Simulation summary

Task: estimate the r2SCAN+D3(BJ) result for trigonal Pt₃TaS₃Se₅ (space group P3m1, trigonal).
Answer: cell volume (Z = 1) 249.6 Å³